Crystal; Symmetry; Method; Result
Cs₃KS₄; Immm, #71; r²SCAN+rVV10; "density 3.21 g/cc; energy relative to the most stable decomposition products 59 meV/atom; cohesive energy Ec 3.04 eV per atom"
CAsO₃; R-3m, #166; r²SCAN+D3(BJ)-ATM; direction-averaged hole mass mh (harmonic mean) 0.706 m_0
Sr₅AgO₆; C2/m, #12; r²SCAN + SOC; "orbital moment μL of Ag for b-axis magnetisation 0.028 Bohr magnetons; orbital moment per Ag atom for M ∥ [0.98 0 1] 0.028 Bohr magnetons"
Y₅Se₂S₅; C2/m, #12; DFT-r2SCAN; bulk modulus B 76 GPa